Calculations on NpCoBa2O6 in Fm-3m with r2SCAN+U yield a shortest Np–O distance of 2.07 Å, a shortest Co–O distance of 2.11 Å and a shortest Ba–O distance of 2.95 Å. With r2SCAN+rVV10, we obtain for PtPo in R-3m a shortest Pt–Po distance of 2.70 Å. With DFT-r2SCAN, we obtain for V3ZnN in Cmcm a shortest V–N distance of 1.95 Å and a shortest V–Zn distance of 2.55 Å. With DFT-r2SCAN, we obtain for AlCu2Ca in R-3m a shortest Cu–Al distance of 2.46 Å and a shortest Ca–Cu distance of 2.86 Å. Calculations on ZnCuAgGeTe4 in I-4 with r2SCAN+rVV10 yield a shortest Cu–Te distance of 2.54 Å, a shortest Ge–Te distance of 2.64 Å, a shortest Zn–Te distance of 2.67 Å and a shortest Ag–Te distance of 2.72 Å. Calculations on C32H36Cl2N4O4Ru in P-1 with r2SCAN+rVV10 yield a shortest H–Cl distance of 2.11 Å. Calculations on Sn2Pd9La in P4/mmm with DFT-r2SCAN yield a shortest Pd–Sn distance of 2.80 Å, a shortest Pd–Pd bond length of 2.81 Å and a shortest La–Pd distance of 2.90 Å. With DFT-r2SCAN, we obtain for Sn2Ni3La in P-62m a shortest Ni–Sn distance of 2.50 Å and a shortest La–Ni distance of 3.09 Å. With DFT-r2SCAN, we obtain for Ce2CS in R-3m a shortest Ce–C distance of 2.64 Å and a shortest Ce–S distance of 2.92 Å. With DFT-r2SCAN, we obtain for IrLi in P-6m2 a shortest Ir–Ir bond length of 2.65 Å and a shortest Li–Li bond length of 2.65 Å. Calculations on Al14Ca11O32 in C2 with DFT-r2SCAN yield a shortest Al–O distance of 1.70 Å and a shortest Ca–O distance of 2.26 Å. Calculations on Zn3BaAs3 in Pm-3n with DFT-r2SCAN yield a shortest Zn–As distance of 2.45 Å and a shortest Ba–Zn distance of 3.88 Å. Calculations on Ga2Hf5C3 in R-3m with DFT-r2SCAN yield a shortest Hf–C distance of 2.23 Å and a shortest Hf–Ga distance of 2.93 Å. With r2SCAN+rVV10, we obtain for C12H30IKN6O6 in R-3 a shortest O–H distance of 1.01 Å, a shortest N–H distance of 1.02 Å, a shortest C–H distance of 1.10 Å, a shortest K–O distance of 2.64 Å and a shortest H–I distance of 3.07 Å. Calculations on PtPdZr in Cmcm with DFT-r2SCAN yield a shortest Pd–Pd bond length of 2.72 Å and a shortest Zr–Pt distance of 2.72 Å. Calculations on Nb2Cr3Ga in R-3m with DFT-r2SCAN yield a shortest Cr–Cr bond length of 2.40 Å, a shortest Cr–Ga distance of 2.52 Å and a shortest Nb–Ga distance of 2.83 Å. With r2SCAN+rVV10, we obtain for HgSr2Br6 in P21/c a shortest Hg–Br distance of 2.68 Å and a shortest Sr–Br distance of 3.08 Å. Calculations on Cu2Ni2Ca3Sb4 in P-3m1 with DFT-r2SCAN yield a shortest Ni–Sb distance of 2.47 Å, a shortest Cu–Sb distance of 2.50 Å and a shortest Ca–Sb distance of 3.21 Å. With r2SCAN+rVV10, we obtain for TlLiCs2Br5 in Cmc21 a shortest Li–Br distance of 2.41 Å, a shortest Tl–Br distance of 2.77 Å and a shortest Cs–Br distance of 3.54 Å. Calculations on Au3In2Sn2 in C2/m with DFT-r2SCAN yield a shortest Au–Sn distance of 2.78 Å and a shortest Au–In distance of 2.81 Å. Calculations on In3BiSr2O8 in R3m with DFT-r2SCAN yield a shortest Bi–O distance of 2.14 Å, a shortest In–O distance of 2.15 Å and a shortest Sr–O distance of 2.33 Å. With DFT-r2SCAN, we obtain for Hg2Tl7 in P-3m1 a shortest Hg–Tl distance of 3.18 Å and a shortest Tl–Tl bond length of 3.20 Å. Calculations on NiMgSrH4 in P213 with DFT-r2SCAN yield a shortest Ni–H distance of 1.58 Å, a shortest Mg–H distance of 2.14 Å and a shortest Sr–H distance of 2.51 Å. Calculations on HgPbCs2F6 in Fm-3m with DFT-r2SCAN yield a shortest Hg–F distance of 2.30 Å, a shortest Pb–F distance of 2.40 Å and a shortest Cs–F distance of 3.33 Å. With r2SCAN+U, we obtain for PuCs2Cl4F2 in C2/m a shortest Pu–F distance of 2.09 Å, a shortest Pu–Cl distance of 2.64 Å and a shortest Cs–F distance of 3.04 Å. With DFT-r2SCAN, we obtain for Cr2LiNaN4 in I-4 a shortest Cr–N distance of 1.77 Å, a shortest Li–N distance of 2.24 Å and a shortest Na–N distance of 2.34 Å. Calculations on C15H14CuIN6O2 in P-1 with r2SCAN+rVV10 yield a shortest C–H distance of 1.08 Å, a shortest N–N bond length of 1.31 Å, a shortest O–N distance of 1.35 Å, a shortest C–N distance of 1.36 Å, a shortest Cu–N distance of 2.00 Å and a shortest Cu–I distance of 2.63 Å. With DFT-r2SCAN, we obtain for Ca4Pt7Ge6 in Im-3m a shortest Pt–Ge distance of 2.60 Å and a shortest Ca–Pt distance of 3.00 Å. Calculations on CeLi2Br6 in P-31m with r2SCAN+rVV10 yield a shortest Li–Br distance of 2.74 Å and a shortest Ce–Br distance of 2.78 Å. Calculations on LaLi2NaP2 in P-3m1 with DFT-r2SCAN yield a shortest Li–P distance of 2.58 Å, a shortest Na–Li distance of 2.73 Å and a shortest La–P distance of 3.07 Å. With DFT-r2SCAN, we obtain for Cd2CaSrO4 in Cmmm a shortest Ca–O distance of 2.35 Å, a shortest Cd–O distance of 2.41 Å and a shortest Sr–O distance of 2.47 Å. With r2SCAN+U, we obtain for orthorhombic CuGeO3 a shortest Ge–O distance of 1.74 Å and a shortest Cu–O distance of 1.94 Å.